Computed values

## tetragonal BaGa₄Zn₃ [P4/mmm, No. 123]
AM05 results
conventional cell volume (Z = 1): 158.2 Å³